Fe9C (P63mc) by PBEsol => PBEsol-calculated anisotropy field Ba 3.70 T, dimensionless magnetic hardness calculated with the PBEsol functional 0.94, theoretical (BH)_max (PBEsol) 889 kJ/m³, magnetisation μ_0M calculated with the PBEsol functional 2.11 T